Task: estimate the r²SCAN+rVV10 result for monoclinic C14H8Cu2N6O [C2/c, No. 15].
Answer: avg. Bader charge (Cu) 0.77 e, avg. Bader charge (C) 0.42 e, avg. Bader charge (O) -1.15 e, avg. Bader charge (N) -1.18 e and avg. Bader charge (H) 0.11 e

Q: What does r²SCAN+U+rVV10 give for Mn5O9F [P1] (at 600 K)?
A: The median group speed of heat-carrying modes in the direction of poorest heat conduction is 1.7 km s⁻¹ and the median phonon lifetime (heat-carrying modes, minimum-κ direction) is 15 ps.